First-principles data

1. Ca2(O2)F2 [C2/m], (001) surface, ending in F over Ca, from the bulk band edges: HSE06 surface IP 6.4 eV
2. WTi [Cmmm, orthorhombic]: r2SCAN average volume per atom 16 Å3/atom
3. MnO [Pca2_1, orthorhombic]: r2SCAN+U crystal density 4.35 g cm⁻³, signed distance to the hull of all other phases (positive above) 23 meV/atom [expt.: MnO (manganosite, Fm-3m): density 5.44 g/cm³]
4. Ga2AuPt2 [P4/mbm, tetragonal]: PBEsol average volume per atom 15 Å3/atom
5. cubic YOF [F-43m, cubic]: an estimate of Ce³⁺'s light (r2SCAN+U ΔSCF and a learned potential's force constants, scaled to measurement) estimated Ce³⁺ 5d→4f emission energy 3.33 eV
6. K2Al2O9P2 [P-1, triclinic]: r2SCAN shifted to the HSE06 gap refractive index for 589 nm light polarised at an angle of 29° to the a-axis 1.52, index of refraction at 589 nm for light polarized 46° from the c-axis 1.52, index of refraction at 589 nm for light polarized 44° from the c-axis 1.53
7. TiCs3Cl6 [C2/c, monoclinic]: r2SCAN+U+rVV10 distance to the convex hull 0.0 meV/atom, crystal density 3.41 g cm⁻³
8. CdNaAs [Pnma, orthorhombic], Mn_Cd defect: r2SCAN with HSE06 band edges no. of unpaired e⁻ (charge 0) 5